HfTi2InN (hafnium titanium indium nitride) (P4/mmm); DFT-r2SCAN; magnitude of the Ti quadrupole coupling constant 46.1 MHz; highest NQR transition frequency for Ti 9.70 MHz; electric field gradient V_zz at In 3.68 ×10²¹ V/m²; In quadrupolar asymmetry parameter η_Q 0.07; magnitude of the In quadrupole coupling constant 68.7 MHz; highest NQR transition frequency for In 11.5 MHz